Computed values

Nb2MoRu9 (P-3m1) / PBEsol+DMFT / Sommerfeld parameter γ: 36.64 mJ/(mol K²)
Na3Ce2ThSe6 (C2/m) / r²SCAN+rVV10 / energy above the hull (EAH): 23 meV atom⁻¹ / cohesive energy: 4.75 eV atom⁻¹ / electronic DOS g(E_F): 0.62 per eV per atom / Sommerfeld constant without mass enhancement: 17.6 mJ/(mol K²) / calculated density: 5.40 g/cc / SOC-corrected formation energy: -1.864 eV atom⁻¹
ScSb2 (Pnma) / r2SCAN meta-GGA / energy above the hull (EAH): 88 meV atom⁻¹ / cohesive energy: 3.70 eV atom⁻¹ / electronic DOS g(E_F): 0.47 per eV per atom / Sommerfeld constant without mass enhancement: 3.36 mJ/(mol K²) / calculated density: 6.47 g/cc / SOC-corrected formation energy: -0.660 eV atom⁻¹
CuIn2Se4 (C2/m) / r²SCAN+rVV10 / energy above the hull (EAH): 74 meV atom⁻¹ / cohesive energy: 3.37 eV atom⁻¹ / electronic DOS g(E_F): 0.19 per eV per atom / Sommerfeld constant without mass enhancement: 3.08 mJ/(mol K²) / calculated density: 6.15 g/cc
amorphous Zn74Si14In12 oxide / r²SCAN+rVV10 (remark: a learned potential made the glass) / S_vib(300 K): 2.62 k_B per atom / zero-point energy per atom: 66.3 meV atom⁻¹
AgRuAu2 (I-4m2) / PBEsol+DMFT / Sommerfeld parameter γ: 32.052 mJ/(mol K²)
rocksalt TiN / PBEsol+DMFT / Sommerfeld parameter γ: 2.350 mJ/(mol K²); vs expt.: Sommerfeld coefficient 2.5 mJ/(mol K²) (low-temperature specific heat)
Mg2Ti5C3 (R-3m) / r2SCAN meta-GGA / energy above the hull (EAH): 32 meV atom⁻¹ / cohesive energy: 5.61 eV atom⁻¹ / electronic DOS g(E_F): 0.48 per eV per atom / Sommerfeld constant without mass enhancement: 11.3 mJ/(mol K²) / calculated density: 3.73 g/cc
Y5Al2Te (I4/mcm) / r2SCAN meta-GGA / energy above the hull (EAH): 44 meV atom⁻¹ / cohesive energy: 4.38 eV atom⁻¹ / electronic DOS g(E_F): 0.86 per eV per atom / Sommerfeld constant without mass enhancement: 16.16 mJ/(mol K²) / calculated density: 4.77 g/cc / SOC-corrected formation energy: -0.620 eV atom⁻¹
ordered Sr0.5Ca0.5Ge2 (Immm) / r2SCAN meta-GGA / energy above the hull (EAH): 108 meV atom⁻¹ / cohesive energy: 3.69 eV atom⁻¹ / electronic DOS g(E_F): 0.32 per eV per atom / Sommerfeld constant without mass enhancement: 2.25 mJ/(mol K²) / calculated density: 4.71 g/cc
NdRhSi3 (I4mm) / r2SCAN meta-GGA / energy above the hull (EAH): 0.0 meV atom⁻¹ / electronic DOS g(E_F): 0.33 per eV per atom / Sommerfeld constant without mass enhancement: 3.85 mJ/(mol K²) / calculated density: 6.28 g/cc
CoB (Pnma), +3% equibiaxial strain in (010) / PBEsol+DMFT / Sommerfeld parameter γ: 1.422 mJ/(mol K²); vs expt.: unstrained CoB (Pnma): Sommerfeld coefficient 0.66 mJ/(mol K²)
La5Cu5O13 (P4/m) / r2SCAN meta-GGA / energy above the hull (EAH): 18 meV atom⁻¹ / cohesive energy: 5.67 eV atom⁻¹ / electronic DOS g(E_F): 0.11 per eV per atom / Sommerfeld constant without mass enhancement: 6.0 mJ/(mol K²) / calculated density: 7.24 g/cc
non-crystalline H37B36Si27 (2.069 g/cc) / r²SCAN+rVV10 (remark: a learned potential made the glass) / S_vib(300 K): 1.175 k_B per atom / zero-point energy per atom: 155 meV atom⁻¹
Ca2Mg5Zn4 (Immm) / r2SCAN meta-GGA / energy above the hull (EAH): 58 meV atom⁻¹ / cohesive energy: 1.81 eV atom⁻¹ / electronic DOS g(E_F): 0.44 per eV per atom / Sommerfeld constant without mass enhancement: 11.3 mJ/(mol K²) / calculated density: 3.20 g/cc
TiSnTaS6 (R3), -0.8% biaxial strain in the (0001) plane / PBEsol+DMFT / Sommerfeld parameter γ: 3.960 mJ/(mol K²)
non-crystalline Si (2.262 g/cc) / r²SCAN+rVV10 (remark: a learned potential made the glass) / S_vib(300 K): 2.49 k_B per atom / zero-point energy per atom: 58.1 meV atom⁻¹
CaLa4Pt4 (I4/m) / r2SCAN meta-GGA / energy above the hull (EAH): 39 meV atom⁻¹ / cohesive energy: 5.61 eV atom⁻¹ / electronic DOS g(E_F): 0.69 per eV per atom / Sommerfeld constant without mass enhancement: 14.67 mJ/(mol K²) / calculated density: 8.59 g/cc / SOC-corrected formation energy: -1.058 eV atom⁻¹
amorphous Al89Si11 oxide / r²SCAN+rVV10 (remark: a learned potential made the glass) / S_vib(300 K): 1.56 k_B per atom / zero-point energy per atom: 93.1 meV atom⁻¹
Zr5In (Cmmm) / r2SCAN meta-GGA / energy above the hull (EAH): 30 meV atom⁻¹ / cohesive energy: 5.31 eV atom⁻¹ / electronic DOS g(E_F): 1.19 per eV per atom / Sommerfeld constant without mass enhancement: 16.80 mJ/(mol K²) / calculated density: 6.94 g/cc
LaCu3Au2 (P6/mmm) / r2SCAN meta-GGA / energy above the hull (EAH): 84 meV atom⁻¹ / cohesive energy: 4.10 eV atom⁻¹ / electronic DOS g(E_F): 0.50 per eV per atom / Sommerfeld constant without mass enhancement: 7.08 mJ/(mol K²) / calculated density: 11.19 g/cc / SOC-corrected formation energy: -0.375 eV atom⁻¹
CaIr4Ge6 (I-42m) / r2SCAN meta-GGA / energy above the hull (EAH): 0.0 meV atom⁻¹ / cohesive energy: 5.39 eV atom⁻¹ / electronic DOS g(E_F): 0.15 per eV per atom / Sommerfeld constant without mass enhancement: 4.0 mJ/(mol K²) / calculated density: 10.58 g/cc / SOC-corrected formation energy: -0.476 eV atom⁻¹
CeRuGeH2 (Cmcm) / r2SCAN meta-GGA / energy above the hull (EAH): 5 meV atom⁻¹ / cohesive energy: 4.39 eV atom⁻¹ / electronic DOS g(E_F): 0.49 per eV per atom / Sommerfeld constant without mass enhancement: 5.75 mJ/(mol K²) / calculated density: 8.15 g/cc
non-crystalline (HfO2)0.735(Nb2O5)0.205(SiO2)0.06 / r²SCAN+rVV10 (remark: a learned potential made the glass) / S_vib(300 K): 2.37 k_B per atom / zero-point energy per atom: 71.3 meV atom⁻¹
Co5In2Ni (R3m), +1% biaxial strain in the (10-10) plane / PBEsol+DMFT / Sommerfeld parameter γ: 154.88 mJ/(mol K²)
MgNiPtIn (F-43m) / r2SCAN meta-GGA / energy above the hull (EAH): 98 meV atom⁻¹ / cohesive energy: 4.08 eV atom⁻¹ / electronic DOS g(E_F): 0.48 per eV per atom / Sommerfeld constant without mass enhancement: 4.56 mJ/(mol K²) / calculated density: 10.44 g/cc / SOC-corrected formation energy: -0.452 eV atom⁻¹
MgWRu2 (Fm-3m) / r2SCAN meta-GGA / energy above the hull (EAH): 0.0 meV atom⁻¹ / cohesive energy: 5.74 eV atom⁻¹ / electronic DOS g(E_F): 0.10 per eV per atom / Sommerfeld constant without mass enhancement: 0.96 mJ/(mol K²) / calculated density: 11.74 g/cc / SOC-corrected formation energy: -0.171 eV atom⁻¹
CaNbRu (P4/nmm) / r2SCAN meta-GGA / energy above the hull (EAH): 104 meV atom⁻¹ / cohesive energy: 5.04 eV atom⁻¹ / electronic DOS g(E_F): 0.80 per eV per atom / Sommerfeld constant without mass enhancement: 5.67 mJ/(mol K²) / calculated density: 5.60 g/cc
TaMoAu (Cmmm) / PBEsol+DMFT / Sommerfeld parameter γ: 5.571 mJ/(mol K²)
non-crystalline Ge25Sb38Te37 / r²SCAN+rVV10 (remark: a learned potential made the glass) / S_vib(300 K): 5.60 k_B per atom / zero-point energy per atom: 20.1 meV atom⁻¹
NbW3 (Immm) / r2SCAN meta-GGA / lowest zone-centre optic mode frequency (negative when imaginary): 152.8 cm^-1 / α_V/3 (300 K): 4.511 ppm/°C / Grüneisen parameter at 300 K: 1.583 / isobaric heat capacity at 300 K: 95.44 J/(mol K) / entropy at 298.15 K: 125.56 J/(mol K)
NiSiP2 (P-4m2), +1% equibiaxial strain in (001) / PBEsol+DMFT / Sommerfeld parameter γ: 5.100 mJ/(mol K²)